First-principles data

According to r2SCAN with HSE06 band edges, S_As in As2Ru3Ti2 (#160) (3a (0, 0, 0.74)) has an E(+1/-1) - E_VBM of 0.68 eV and an E_CBM - E(+1/-1) of 0.21 eV.